{"formula": "CuCd2GaSe4", "sg": "I-42m", "xc": "r²SCAN", "magnetic moment per formula unit [μB]": 0.00}
{"formula": "Cs2NaCl", "sg": "I41/amd", "xc": "r2SCAN+rVV10", "magnetic moment per formula unit [μB]": 0.00}